Compound & Space group & System & Method & Eu Mössbauer isomer shift with respect to EuF3 [mm/s] \\
\hline
monoclinic EuK3O8V2 & P2_1/m & europium-151 Mössbauer spectra & r²SCAN & 1.2 \\